According to DFT-r2SCAN, the ScB12/c-BN(110) contact has an interface energy of 3.46 J/m².
According to DFT-r2SCAN, Cd on CdSe(0001) has an interface energy of 0.32 J/m².
According to DFT-r2SCAN, the TiAl/AlGaN2(0001) contact has an interface energy of -0.09 J/m².
At the DFT-r2SCAN level, the CoSi2/Si(111) contact, with Te segregation shows an interface energy of 1.00 J/m².
According to DFT-r2SCAN, the TiPt3/Ge(001) contact has an interface energy of 0.20 J/m².
According to DFT-r2SCAN, the ScGa2/InP(001) contact has an interface energy of 0.06 J/m².
According to DFT-r2SCAN, the α-FeSi2/AlN(000-1) contact has an interface energy of 1.67 J/m².
According to DFT-r2SCAN, the Zr2Rh/3C-SiC(110) contact has an interface energy of 1.27 J/m².
According to DFT-r2SCAN, Nb5Si3 on Si(001), with segregated Ga has an interface energy of 1.49 J/m².
At the DFT-r2SCAN level, TiSb on SiGe(110) shows an interface energy of 0.87 J/m².
According to DFT-r2SCAN, NiSb on GaN(000-1) has an interface energy of 1.53 J/m².
According to DFT-r2SCAN, the LuB2/AlSb(001) contact has an interface energy of 1.24 J/m².
At the DFT-r2SCAN level, Dy on InGaP2(110) shows an interface energy of -4.56 J/m².
At the DFT-r2SCAN level, the LaSn3/InGaAs2(110) contact shows an interface energy of 0.09 J/m².
At the DFT-r2SCAN level, the YSi/GaSb(110) contact shows an interface energy of -0.00304 J/m².
At the DFT-r2SCAN level, the Al/F-terminated diamond(111) contact shows an interface energy of -4.82 J/m².
According to DFT-r2SCAN, the MgY/AlGaN2(000-1) contact has an interface energy of -1.24 J/m².
According to DFT-r2SCAN, the PtGe/AlP(001) contact has an interface energy of 0.69 J/m².
At the DFT-r2SCAN level, RhO2 on c-BN(001) shows an interface energy of -2.29 J/m².